Calculated properties

With HSE06 with spin–orbit coupling, we obtain for the GaAs/In<sub>0.1875</sub>Al<sub>0.75</sub>Ga<sub>0.0625</sub>As heterojunction, coherently strained to (001)-oriented GaAs a conduction band offset (In<sub>0.1875</sub>Al<sub>0.75</sub>Ga<sub>0.0625</sub>As relative to GaAs) of 0.177 eV, a valence band offset (GaAs relative to In<sub>0.1875</sub>Al<sub>0.75</sub>Ga<sub>0.0625</sub>As) of 0.359 eV, a theoretical bandgap of GaAs of 1.304 eV and a theoretical bandgap of In<sub>0.1875</sub>Al<sub>0.75</sub>Ga<sub>0.0625</sub>As of 1.840 eV. Calculations on the β-Al<sub>1.25</sub>In<sub>0.5</sub>Ga<sub>0.25</sub>O<sub>3</sub>/β-Ga<sub>1.5</sub>Al<sub>0.5</sub>O<sub>3</sub> heterojunction, coherently strained to (−201)-oriented β-Ga<sub>2</sub>O<sub>3</sub> with a dielectric-dependent hybrid with spin–orbit coupling yield a conduction band offset (β-Ga1.5Al0.5O3 relative to β-Al1.25In0.5Ga0.25O3) of -0.289 eV, a theoretical bandgap of β-Al<sub>1.25</sub>In<sub>0.5</sub>Ga<sub>0.25</sub>O<sub>3</sub> of 5.586 eV and a theoretical bandgap of β-Ga1.5Al0.5O3 of 5.409 eV. With HSE06 with spin–orbit coupling, we obtain for Hg0.0625Mg0.9375Te/InSb on InSb(110) (remark: this method failed a lab check: barrier for electrons) a conduction band offset (InSb relative to Hg<sub>0.0625</sub>Mg<sub>0.9375</sub>Te) of -1.222 eV. Calculations on BiAl0.25Y0.75O3/BaSnO3 on LaInO3(001) with a dielectric-dependent hybrid with spin–orbit coupling (remark: this method failed a lab check: barrier for electrons) yield a conduction band offset (BaSnO<sub>3</sub> relative to BiAl<sub>0.25</sub>Y<sub>0.75</sub>O<sub>3</sub>) of -1.781 eV. Calculations on the Pb0.5Ba0.5HfO3/Pb0.5Ba0.5SnO3 heterojunction, coherently strained to (001)-oriented Pb0.5Ba0.5HfO3 with a dielectric-dependent hybrid with spin–orbit coupling (remark: this method failed a lab check: barrier for electrons) yield a conduction band offset (Pb0.5Ba0.5SnO3 relative to Pb0.5Ba0.5HfO3) of -2.137 eV. With HSE06 with spin–orbit coupling, we obtain for the Ga<sub>0.5625</sub>Al<sub>0.4375</sub>As/Al<sub>0.8125</sub>In<sub>0.1875</sub>As heterojunction, coherently strained to (001)-oriented AlP<sub>0.75</sub>Sb<sub>0.25</sub> a conduction band offset (Al0.8125In0.1875As relative to Ga0.5625Al0.4375As) of -0.259 eV, a valence band offset (Ga0.5625Al0.4375As relative to Al0.8125In0.1875As) of 0.162 eV, a theoretical bandgap of Ga0.5625Al0.4375As of 1.925 eV and a theoretical bandgap of Al0.8125In0.1875As of 1.829 eV. With a dielectric-dependent hybrid with spin–orbit coupling, we obtain for the Na0.5K0.5NbO3/Ag0.5K0.5NbO3 heterojunction, coherently strained to (001)-oriented Ag0.5K0.5NbO3 (remark: this method failed a lab check: barrier for electrons) a conduction band offset (Ag0.5K0.5NbO3 relative to Na0.5K0.5NbO3) of -0.046 eV. Calculations on Al0.4375Ga0.5625N/GaN on GaN(10−10) with HSE06 with spin–orbit coupling yield a conduction band offset (GaN relative to Al<sub>0.4375</sub>Ga<sub>0.5625</sub>N) of -0.427 eV, a theoretical bandgap of Al<sub>0.4375</sub>Ga<sub>0.5625</sub>N of 3.91 eV and a theoretical bandgap of GaN of 3.22 eV. Calculations on the In<sub>0.125</sub>Ga<sub>0.875</sub>As<sub>0.8125</sub>Sb<sub>0.1875</sub>/In<sub>0.1875</sub>Al<sub>0.3125</sub>Ga<sub>0.5</sub>As heterojunction, coherently strained to (001)-oriented GaAs with HSE06 with spin–orbit coupling yield a conduction band offset (In<sub>0.1875</sub>Al<sub>0.3125</sub>Ga<sub>0.5</sub>As relative to In<sub>0.125</sub>Ga<sub>0.875</sub>As<sub>0.8125</sub>Sb<sub>0.1875</sub>) of 0.230 eV, a valence band offset (In<sub>0.125</sub>Ga<sub>0.875</sub>As<sub>0.8125</sub>Sb<sub>0.1875</sub> relative to In<sub>0.1875</sub>Al<sub>0.3125</sub>Ga<sub>0.5</sub>As) of 0.441 eV, a theoretical bandgap of In<sub>0.125</sub>Ga<sub>0.875</sub>As<sub>0.8125</sub>Sb<sub>0.1875</sub> of 0.878 eV and a theoretical bandgap of In<sub>0.1875</sub>Al<sub>0.3125</sub>Ga<sub>0.5</sub>As of 1.550 eV. With HSE06 with spin–orbit coupling, we obtain for the Ge0.78125Si0.21875/Si0.65625Ge0.21875Sn0.125 heterojunction, coherently strained to (001)-oriented Ge0.78125Si0.21875 a conduction band offset (Si0.65625Ge0.21875Sn0.125 relative to Ge0.78125Si0.21875) of -0.278 eV, a valence band offset (Ge0.78125Si0.21875 relative to Si0.65625Ge0.21875Sn0.125) of 0.149 eV, a theoretical bandgap of Ge0.78125Si0.21875 of 0.933 eV and a theoretical bandgap of Si<sub>0.65625</sub>Ge<sub>0.21875</sub>Sn<sub>0.125</sub> of 0.804 eV. Calculations on Si0.9375Ge0.0625/Si0.75Ge0.25 on Si0.9375Ge0.0625(001) with HSE06 with spin–orbit coupling yield a conduction band offset (Si<sub>0.75</sub>Ge<sub>0.25</sub> relative to Si<sub>0.9375</sub>Ge<sub>0.0625</sub>) of 0.068 eV, a valence band offset (Si<sub>0.9375</sub>Ge<sub>0.0625</sub> relative to Si<sub>0.75</sub>Ge<sub>0.25</sub>) of -0.198 eV, a theoretical bandgap of Si<sub>0.9375</sub>Ge<sub>0.0625</sub> of 1.094 eV and a theoretical bandgap of Si<sub>0.75</sub>Ge<sub>0.25</sub> of 0.964 eV. With a dielectric-dependent hybrid with spin–orbit coupling, we obtain for the BaTiO<sub>3</sub>/SrSnO<sub>3</sub> heterojunction, coherently strained to (001)-oriented PrScO<sub>3</sub> (remark: this method failed a lab check: barrier for electrons) a conduction band offset (SrSnO<sub>3</sub> relative to BaTiO<sub>3</sub>) of 0.203 eV. With a dielectric-dependent hybrid with spin–orbit coupling, we obtain for the BaTi0.25Zr0.75O3/LaScO3 heterojunction, coherently strained to (001)-oriented BaTi0.25Zr0.75O3 (remark: this method failed a lab check: barrier for electrons) a conduction band offset (LaScO3 relative to BaTi0.25Zr0.75O3) of 1.830 eV. With HSE06 with spin–orbit coupling, we obtain for the Ga<sub>0.5</sub>Al<sub>0.5</sub>N/In<sub>0.1875</sub>Al<sub>0.375</sub>Ga<sub>0.4375</sub>N heterojunction, coherently strained to (0001)-oriented GaN a conduction band offset (In0.1875Al0.375Ga0.4375N relative to Ga0.5Al0.5N) of -0.650 eV, a theoretical bandgap of Ga0.5Al0.5N of 4.121 eV and a theoretical bandgap of In<sub>0.1875</sub>Al<sub>0.375</sub>Ga<sub>0.4375</sub>N of 3.201 eV. Calculations on the β-Al<sub>1.5</sub>In<sub>0.25</sub>Ga<sub>0.25</sub>O<sub>3</sub>/β-AlGa<sub>0.5</sub>In<sub>0.5</sub>O<sub>3</sub> heterojunction, coherently strained to (001)-oriented β-Ga<sub>2</sub>O<sub>3</sub> with a dielectric-dependent hybrid with spin–orbit coupling yield a conduction band offset (β-AlGa0.5In0.5O3 relative to β-Al1.5In0.25Ga0.25O3) of -0.713 eV, a theoretical bandgap of β-Al<sub>1.5</sub>In<sub>0.25</sub>Ga<sub>0.25</sub>O<sub>3</sub> of 6.210 eV and a theoretical bandgap of β-AlGa0.5In0.5O3 of 5.142 eV. With HSE06 with spin–orbit coupling, we obtain for the Ga<sub>0.875</sub>Al<sub>0.125</sub>N/Ga<sub>0.3125</sub>Al<sub>0.6875</sub>N heterojunction, coherently strained to (10−10)-oriented GaN a conduction band offset (Ga0.3125Al0.6875N relative to Ga0.875Al0.125N) of 0.570 eV, a theoretical bandgap of Ga0.875Al0.125N of 3.42 eV and a theoretical bandgap of Ga0.3125Al0.6875N of 4.28 eV. With HSE06 with spin–orbit coupling, we obtain for the InAs/Al<sub>0.875</sub>Ga<sub>0.125</sub>As<sub>0.0625</sub>Sb<sub>0.9375</sub> heterojunction, coherently strained to (001)-oriented GaSb a conduction band offset (Al<sub>0.875</sub>Ga<sub>0.125</sub>As<sub>0.0625</sub>Sb<sub>0.9375</sub> relative to InAs) of 1.391 eV, a valence band offset (InAs relative to Al<sub>0.875</sub>Ga<sub>0.125</sub>As<sub>0.0625</sub>Sb<sub>0.9375</sub>) of -0.210 eV, a theoretical bandgap of InAs of 0.263 eV and a theoretical bandgap of Al<sub>0.875</sub>Ga<sub>0.125</sub>As<sub>0.0625</sub>Sb<sub>0.9375</sub> of 1.443 eV. Calculations on Si/Ge0.875Sn0.125 on Ge(001) with HSE06 with spin–orbit coupling yield a conduction band offset (Ge<sub>0.875</sub>Sn<sub>0.125</sub> relative to Si) of 0.692 eV, a valence band offset (Si relative to Ge<sub>0.875</sub>Sn<sub>0.125</sub>) of -0.777 eV and a theoretical bandgap of Si of 0.469 eV. Calculations on the Ga0.375In0.625P/Ga0.875In0.125As heterojunction, coherently strained to (001)-oriented Ga0.875In0.125As with HSE06 with spin–orbit coupling yield a conduction band offset (Ga0.875In0.125As relative to Ga0.375In0.625P) of -0.212 eV, a valence band offset (Ga0.375In0.625P relative to Ga0.875In0.125As) of -0.455 eV, a theoretical bandgap of Ga0.375In0.625P of 1.72 eV and a theoretical bandgap of Ga0.875In0.125As of 1.05 eV. Calculations on the Ga<sub>0.9375</sub>In<sub>0.0625</sub>Sb/Ga<sub>0.5625</sub>Al<sub>0.4375</sub>Sb heterojunction, coherently strained to (001)-oriented GaSb with HSE06 with spin–orbit coupling yield a conduction band offset (Ga0.5625Al0.4375Sb relative to Ga0.9375In0.0625Sb) of 0.404 eV, a valence band offset (Ga0.9375In0.0625Sb relative to Ga0.5625Al0.4375Sb) of 0.216 eV, a theoretical bandgap of Ga0.9375In0.0625Sb of 0.499 eV and a theoretical bandgap of Ga0.5625Al0.4375Sb of 1.120 eV.